SbSi₃Te₆ [R3̄]
functional: HSE06+D3
energy of formation: -0.07 eV per atom

ordered In₀.₈₇₅Ga₀.₁₂₅As₀.₅Sb₀.₅ [Pm]
functional: DFT (PBEsol)
energy of formation: -0.11 eV per atom

CaScZn4 [F-43m]
functional: DFT (PBEsol)
energy of formation: -0.28 eV per atom

TeS₂ [Pbcn]
functional: r2SCAN+rVV10
energy of formation: 0.08 eV per atom

Al₉Si₂O₁₉B [Cm]
functional: DFT (r2SCAN)
energy of formation: -3.19 eV per atom

Nb2Pt [P42/mnm]
functional: DFT (r2SCAN)
energy of formation: -0.54 eV per atom

Sr3Ca5N4Se [Cm]
functional: DFT (r2SCAN)
energy of formation: -1.00 eV per atom

ThTlCsBr₆ [P3̄1c]
functional: r2SCAN+rVV10
energy of formation: -1.74 eV per atom

Cs2Au2Se3S [Amm2]
functional: DFT (r2SCAN)
energy of formation: -0.73 eV per atom

ReSr₂NaN₄ [P2₁/m]
functional: DFT (r2SCAN)
energy of formation: -0.93 eV per atom

Mg2MnN3 [P-1]
functional: DFT (PBEsol)
remark: doubtful
energy of formation: -0.61 eV per atom

Ni₄TiH [P4/m]
functional: DFT (r2SCAN)
energy of formation: -0.26 eV per atom

Cs2PbSb2 [Ibam]
functional: vdW-DF-C09
energy of formation: -0.39 eV per atom

MgGa2Te4 [I-4]
functional: r2SCAN+rVV10
energy of formation: -0.57 eV per atom

CaMgSn2 [P4/mmm]
functional: DFT (r2SCAN)
energy of formation: -0.42 eV per atom

AlWMoNb [P4/mmm], 1 + 1 superlattice
functional: DFT (r2SCAN)
energy of formation: -0.01 eV per atom